{"formula": "La5V2O12", "sg": "C2", "xc": "Boltzmann equation in r2SCAN+U", "remark": "without scattering by spins", "ratio of the best direction's lattice thermal conductivity to the worst's at 300 K by the Boltzmann equation in r2SCAN+U": 1.33, "lattice thermal conductivity in its worst direction at 300 K by the Boltzmann equation in r2SCAN+U [W/(m K)]": 1.99, "mean lattice thermal conductivity in r2SCAN+U at 300 K [W/(m K)]": 2.34}
{"formula": "SrFeTeO₆", "sg": "C2", "xc": "Boltzmann equation in r2SCAN+U", "remark": "without scattering by spins", "ratio of the best direction's lattice thermal conductivity to the worst's at 300 K by the Boltzmann equation in r2SCAN+U": 1.80, "lattice thermal conductivity in its worst direction at 300 K by the Boltzmann equation in r2SCAN+U [W/(m K)]": 4.17, "mean lattice thermal conductivity in r2SCAN+U at 300 K [W/(m K)]": 6.29}